Pt3Mn4 in R3, at 15 GPa / PBEsol+DMFT (remark: not the ground state) / Sommerfeld coefficient γ 65.520 mJ/(mol K²)
PrPt3B in P4mm / r2SCAN / vibrational entropy at 50 K 24.0 J/(mol K) / vibrational entropy at 100 K 70.0 J/(mol K) / vibrational entropy at 200 K 135.5 J/(mol K) / vibrational entropy at 298 K 179.5 J/(mol K) / vibrational entropy at 600 K 262.5 J/(mol K) / vibrational entropy at 1000 K 325.0 J/(mol K)
Ni5Pd in #155 / PBEsol+DMFT / Sommerfeld coefficient γ 180.60 mJ/(mol K²)
TiN in #187, on the lattice of MoN / PBEsol+DMFT / Sommerfeld coefficient γ 9.108 mJ/(mol K²) [observed: unstrained TiN (Fm-3m): Sommerfeld coefficient 2.5 mJ/(mol K²) (low-temperature specific heat)]
MgHfPt in P4/nmm / r2SCAN / E_above_hull 66 meV per atom / cohesive energy per atom 5.37 eV/atom / electronic DOS g(EF) 0.57 per eV per atom / γ_bare 4.05 mJ/(mol K²) / theoretical density 11.69 g/cm³ / formation energy with SOC -0.789 eV/atom
YIrGa5 in #123 / r2SCAN / E_above_hull 16 meV per atom / cohesive energy per atom 4.23 eV/atom / electronic DOS g(EF) 0.26 per eV per atom / γ_bare 4.20 mJ/(mol K²) / theoretical density 8.25 g/cm³ / formation energy with SOC -0.594 eV/atom
K2Mn3(HPO3)4 in #166 / r²SCAN+U / vibrational entropy at 50 K 32 J/(mol K) / vibrational entropy at 100 K 127 J/(mol K) / vibrational entropy at 200 K 312 J/(mol K) / vibrational entropy at 298 K 455 J/(mol K) / vibrational entropy at 600 K 772 J/(mol K) / vibrational entropy at 1000 K 1050 J/(mol K)
Ca2YAgS4 in P2/m / r2SCAN / constant-volume heat capacity at 50 K 55.2 J/(mol K) / constant-volume heat capacity at 100 K 120.0 J/(mol K) / constant-volume heat capacity at 200 K 172.0 J/(mol K) / constant-volume heat capacity at 298 K 186.4 J/(mol K) / constant-volume heat capacity at 600 K 196.0 J/(mol K) / constant-volume heat capacity at 1000 K 198.4 J/(mol K)
Zr-Ca metallic glass (46 at.% Ca, balance Zr) / r2SCAN (remark: a learned potential made the glass; the alloy has partly unmixed) / electronic DOS g(EF) 1.1 per eV per atom / Sommerfeld constant from the bare density of states 3.2 ×10⁻⁴ k_B/K per atom
MgRu2O6 in P42/mnm / r2SCAN / vibrational entropy at 50 K 4.5 J/(mol K) / vibrational entropy at 100 K 23.4 J/(mol K) / vibrational entropy at 200 K 81.0 J/(mol K) / vibrational entropy at 298 K 138.6 J/(mol K) / vibrational entropy at 600 K 270.0 J/(mol K) / vibrational entropy at 1000 K 378.0 J/(mol K)
CaRuPd2Ga4 in #166 / r2SCAN / E_above_hull 96 meV per atom / cohesive energy per atom 4.04 eV/atom / electronic DOS g(EF) 0.31 per eV per atom / γ_bare 5.76 mJ/(mol K²) / theoretical density 7.57 g/cm³
SrMgAu10 in Pmmm / r2SCAN / E_above_hull 74 meV per atom / cohesive energy per atom 3.45 eV/atom / electronic DOS g(EF) 0.27 per eV per atom / γ_bare 7.7 mJ/(mol K²) / theoretical density 13.93 g/cm³ / formation energy with SOC -0.316 eV/atom